{"formula": "La2Cu2O2SeS", "sg": "P4mm, tetragonal", "xc": "r2SCAN meta-GGA", "S NQCC (absolute value) [MHz]": 4.19, "max. NQR freq. (S) [MHz]": 2.10}
{"formula": "Ba2Pt2Zn", "sg": "Fdd2", "xc": "r2SCAN meta-GGA", "Zn NQCC (absolute value) [MHz]": 21.0, "max. NQR freq. (Zn) [MHz]": 6.29}